formula; symmetry; system; functional; formation enthalpy [eV/atom]
K2BiSbS2Te2; #6; (1+1) SL; DFT (PBEsol); -0.64
Cs2LiInCl6; #166; -; r2SCAN+rVV10; -2.04